r2SCAN+U predicts that a (001)-oriented surface of Na₄Fe₂O₅ (sodium iron oxide) (space group P2₁/c, no. 14) (outermost layer 2 Na, subsurface 2 O) has a site-projected magnetic moment of the outermost Fe atoms of 3.63 Bohr magnetons.
r2SCAN gives a (301)-oriented surface of intermetallic Ni₈Ir (space group I4/mmm, no. 139) (outermost layer Ni₈Ir, subsurface Ni₈Ir) a site-projected magnetic moment of the outermost Ni atoms of 0.89 Bohr magnetons and a site-projected magnetic moment of the outermost Ir atoms of 0.85 Bohr magnetons.
r2SCAN predicts that the (001) surface of SrMnGe (space group P4/nmm) (ending in Sr over Ge) has a site-projected magnetic moment of the outermost Mn atoms of 4.01 Bohr magnetons.
r2SCAN predicts that the (110) surface of Ba2FeNi2N2 (space group Cmce) (ending in BaNi over N) has a site-projected magnetic moment of the outermost Ni atoms of 0.63 Bohr magnetons and a site-projected magnetic moment of the outermost Fe atoms of 2.31 Bohr magnetons.